| compound | space group | theory | remark | E_f [eV per atom] |
|---|---|---|---|---|
| tetragonal AlZn4Pd5 | P4/mmm | r2SCAN | - | -0.66 |
| Nd5Ir2 | C2/c | r2SCAN | - | -0.57 |
| tetragonal Ni2ScAs2 | P4/nmm | r2SCAN | - | -0.68 |
| monoclinic In2Li2SiSe6 | Cc | rVV10 | - | -0.72 |
| monoclinic C7H5IO2 | P21 | MS-PBEl | doubtful: it includes the strain energy of another functional's geometry | -0.17 |
| orthorhombic InAuPd2 | Pmma | r2SCAN | - | -0.43 |
| tetragonal InY4Se2S | I4/mmm | PET-MAD-S 1.6 (machine-learned potential) | - | -1.71 |
| tetragonal In2LiAsSe2 | I-4m2 | r2SCAN+rVV10 | - | -0.80 |